[r2SCAN with HSE06 band edges] YPS (space group Pnma), P vacancy: unpaired-electron count n_unp at a net charge of +1 = 0.00, unpaired-electron count n_unp at a net charge of 0 = 1, unpaired-electron count n_unp at a net charge of -1 = 0.00
[r2SCAN with HSE06 band edges] SrLaInO4 (space group Pca21, orthorhombic), V_La center: unpaired-electron count n_unp at a net charge of +3 = 0.00, unpaired-electron count n_unp at a net charge of +1 = 0.00, unpaired-electron count n_unp at a net charge of 0 = 1, unpaired-electron count n_unp at a net charge of -1 = 0.00, unpaired-electron count n_unp at a net charge of -2 = 1, unpaired-electron count n_unp at a net charge of -3 = 0.00
[r2SCAN with HSE06 band edges] MgZn3S4 (space group I-42m), N on S's site (remark: further charges may be stable): unpaired-electron count n_unp at a net charge of 0 = 1, unpaired-electron count n_unp at a net charge of -1 = 0.00
[r2SCAN with HSE06 band edges] LaGaOS2 (space group Pbcm, orthorhombic), Mg_Ga center (remark: further charges may be stable): unpaired-electron count n_unp at a net charge of 0 = 1, unpaired-electron count n_unp at a net charge of -1 = 0.00
[r2SCAN with HSE06 band edges] MgMoN2 (space group P63/mmc, hexagonal), V_N center: unpaired-electron count n_unp at a net charge of +1 = 0.00, unpaired-electron count n_unp at a net charge of 0 = 1, unpaired-electron count n_unp at a net charge of -1 = 2
[r2SCAN with HSE06 band edges] Na2BeB2O5 (space group C2/c, monoclinic), V_O center, at (0.16, 0.33, 0.66), Wyckoff 8f (remark: further charges may be stable): unpaired-electron count n_unp at a net charge of +2 = 0.00, unpaired-electron count n_unp at a net charge of +1 = 1, unpaired-electron count n_unp at a net charge of 0 = 0.00
[r2SCAN with HSE06 band edges] CuIn2PS2 (space group I-4m2, tetragonal), P_S center (remark: further charges may be stable): unpaired-electron count n_unp at a net charge of 0 = 1, unpaired-electron count n_unp at a net charge of -1 = 0.00
[r2SCAN+rVV10 with HSE06 band edges] barium ditelluride (space group I4/mcm, tetragonal), I_Te center: unpaired-electron count n_unp at a net charge of +1 = 0.00, unpaired-electron count n_unp at a net charge of 0 = 1, unpaired-electron count n_unp at a net charge of -1 = 0.00